First-principles data

- L12 TiCo₃ (space group Pm-3m): WC net moment 2.63 μB per formula unit
- Sc2Pd2In (space group Cmmm): DFT-r2SCAN net moment 0.00 μB per formula unit
- NaNi₂AlO₆ (space group P2/c): r2SCAN+rVV10 net moment 0.00 μB per formula unit
- LiMnNbO₄ (space group Imma): DFT (LDA) (remark: not the ground state) net moment 3.66 μB per formula unit
- Nb4Au (space group Fmmm): DFT-r2SCAN net moment 0.00 μB per formula unit
- Pd2Co3In3 (space group P-62m): DFT-PBEsol (remark: another spin order may be lower) net moment 3.83 μB per formula unit
- Mg₁₆ThSi₇O₃₂ (space group I-42m): r2SCAN0 net moment 0.00 μB per formula unit
- Cs5Au3Sn2 (space group P-4): DFT-r2SCAN net moment 0.00 μB per formula unit
- HfPtAl (space group P-62c): DFT-r2SCAN net moment 0.00 μB per formula unit
- Cu₁₆Cd₈Sn₇MoTe₂₄Se₇F (space group Cm): r2SCAN+rVV10 (remark: the magnetic order is undecided) net moment 2.95 μB per formula unit
- MnFe₂PtNi₈ (space group Pmmm): DFT-PBE (remark: another spin order may be lower) net moment 14.35 μB per formula unit
- potassium hexafluoroiridate(IV) (space group P-3m1): optB88-vdW (remark: other calculations of this phase find no net moment) net moment 1.00 μB per formula unit
- ZnMnO₂ (space group P3m1): r2SCAN+U net moment 0.00 μB per formula unit
- EuZnGeS₄ (space group Fddd): DFT-PBEsol (remark: in its own antiferromagnetic order) net moment 0.00 μB per formula unit
- CaMn₅O₈ (space group C2): DFT-r2SCAN (remark: another spin order may be lower) net moment 5.00 μB per formula unit
- LaOs₄Ge₆ (space group I-42m): DFT-r2SCAN net moment 0.00 μB per formula unit
- Sr₂CoGaO₅ (space group Ima2): DFT-r2SCAN (remark: the magnetic order is undecided) net moment 0.00 μB per formula unit
- cobalt monosilicide (space group Pnma): DFT-PBE net moment 0.27 μB per formula unit
- KCr₄O₈ (space group I4/m): PBE+U net moment 9.00 μB per formula unit
- CoNi6AgAl8 (space group Cmmm): optB88-vdW net moment 0.18 μB per formula unit
- MnCuGe (space group P6₃mc): DFT-r2SCAN net moment 3.94 μB per formula unit
- Co₂NiPd (space group P2₁/m): optB88-vdW (remark: another spin order may be lower) net moment 4.33 μB per formula unit
- LiThB (space group P-62m): DFT-PBE net moment 0.00 μB per formula unit
- Nb₆I₁₃F (space group Cc): r2SCAN+rVV10 net moment 0.00 μB per formula unit